Computed values

compound, space group, system, functional, result
VHBrCl6, P1, -, r2SCAN+rVV10 shifted to the HSE06 gap, "refractive index n (λ → ∞) 2.09; ε_inf 4.37; n(589 nm) 2.31; optical anisotropy Δn in the long-wavelength limit 0.677; 589 nm birefringence 0.955; E_onset (direct absorption, α = 1/μm) 2.41 eV"
IrCu3Al2, Cmmm, -, optB88-vdW, min. optical phonon freq. at Γ (imag. as negative) 115.8 cm⁻¹
Ti2Ta3CN4, P-6m2, in the unit cell of Ta3V2CN4, DFT-r2SCAN, DOS within ~0.2 eV of E_F 0.306 states/eV per atom; spin polarization around the Fermi energy 43.72 %; largest local spin magnetic moment μ_spin 0.409 Bohr magnetons
ScCmO4, P4/mmm, -, DFT-r2SCAN, Bader partial charge averaged over Sc sites 2.15 e; Bader partial charge averaged over Cm sites 2.39 e; Bader partial charge averaged over O sites -1.14 e